DFT results

With DFT-r2SCAN, we obtain for LaAlIrO₆ (#163) a m* of holes parallel to the (001) plane of 3.9 m0 and a hole effective mass along the c axis of 2.9 m0.
Calculations on Ni12Sn3Sb (P4/mmm) with DFT-PBEsol yield an E_form of -0.22 eV/atom.
With DFT-r2SCAN, we obtain for Gd3AlO (Pm-3m) a largest phonon frequency in the Brillouin zone of 396 1/cm, an average phonon frequency of 174 1/cm, a T_D derived from the average phonon frequency of 334 K, a largest gap in the phonon spectrum of 158 1/cm, a zero-point energy of 32.4 meV per atom and a c_v at 298 K of 0.224 kJ/(kg K).
With DFT-r2SCAN, we obtain for Sr₄Zn₃Ge (001) (#25) (remark: on the second side of (001), next to Sr and Zn) a r2SCAN activation energy for N₂ dissociation from the gas phase of 0.45 eV and an energy of dissociatively adsorbed N₂ with adjacent fragments, using the r²SCAN functional of -1.64 eV.
Calculations on the aluminum–nitrogen complex (Al_{C}–N_{C}) in cubic diamond (carbon) with DFT-r2SCAN yield an E_b (isolated defects minus complex) for Al_{C}⁰ + N_{C}⁺ → (Al_{C}–N_{C})⁺ of 2.34 eV, an E_b (isolated defects minus complex) for Al_{C}⁻ + N_{C}⁺ → (Al_{C}–N_{C})⁰ of 3.09 eV, an E_b (isolated defects minus complex) for Al_{C}⁻ + N_{C}⁰ → (Al_{C}–N_{C})⁻ of 1.90 eV and an E_b (isolated defects minus complex) for Al_{C}⁻ + N_{C}⁻ → (Al_{C}–N_{C})²⁻ of 1.33 eV.
With DFT-r2SCAN, we obtain for TiNbC (R-3m) a calculated E_gap of 0.00 eV.
With DFT-r2SCAN, we obtain for NbIrGe (#187) a density of states within about 0.2 eV of the Fermi energy of 0.268 states/eV per atom, an average Fermi velocity of 4.599 10⁵ m/s, a direction-averaged ω_p of 3.571 eV, a free-carrier plasma energy in the ab plane of 3.809 eV, a ħω_p,c of 3.039 eV and an orientation-averaged ρλ product of 23.27 10⁻¹⁶ Ω m².
Calculations on KAgZnSe₂ (#67) with r2SCAN+rVV10 yield a V_zz at the Zn nucleus of -1.48 ×10²¹ V/m², an electric field gradient asymmetry η at the zinc nucleus of 0.85, an absolute value of the nuclear quadrupole coupling constant of zinc of 4.37 MHz, a highest-frequency Zn NQR line of 1.18 MHz, a V_zz at the Se nucleus of 7.00 ×10²¹ V/m² and an electric field gradient asymmetry η at the selenium nucleus of 0.79.
With DFT-r2SCAN, we obtain for SrTaF₆ (#166) a m* of holes parallel to the (001) plane of 26 m0.
Calculations on K2NiF4-type C2S (uniaxially strained by +2.4% along [110], zero transverse strain) with DFT-PBEsol yield a calculated min. direct gap of 5.032 eV.
With DFT-r2SCAN, we obtain for Sc4IrPd2Zn (R-3m) an absolute value of the nuclear quadrupole coupling constant of zinc of 1.50 MHz and a highest-frequency Zn NQR line of 0.450 MHz.
With DFT-r2SCAN, we obtain for Sr2Mg4Sn3Bi (P-4m2) a V_zz at the Sr nucleus of 2.22 ×10²¹ V/m², an electric field gradient asymmetry η at the strontium nucleus of 0.40, an absolute value of the nuclear quadrupole coupling constant of strontium of 16.4 MHz, a highest-frequency Sr NQR line of 2.70 MHz, a V_zz at the Bi nucleus of -47.7 ×10²¹ V/m² and an electric field gradient asymmetry η at the bismuth nucleus of 0.00.
Calculations on the (10-10) surface of LaNi2Ga (P63/mmc) (3.6 Å film) with DFT-r2SCAN yield a density of states within about 0.2 eV of the Fermi energy of 0.796 states/eV per atom.
With r2SCAN+rVV10, we obtain for Cu₄TiTe₄ (#121) a D_calc of 6.42 g/cc, an energy above the convex hull of competing phases of 16 meV per atom and a crystal binding energy relative to isolated atoms of 3.82 eV/atom.
With DFT-r2SCAN, we obtain for ScZrOs2 (Fm-3m) a D_calc of 12.67 g/cc, an energy above the convex hull of competing phases of 6 meV per atom, a crystal binding energy relative to isolated atoms of 7.04 eV/atom and a total DOS at the Fermi energy of 0.49 per eV per atom.
Calculations on YOF (yttrium oxyfluoride) (#62) with DFT-r2SCAN yield an electron Fröhlich coupling constant of 2.59, a binding energy of the electron polaron of 168 meV, an electron-polaron mass m_pol of 0.94 m0 and an effective LO phonon energy ħω_LO of 63 meV.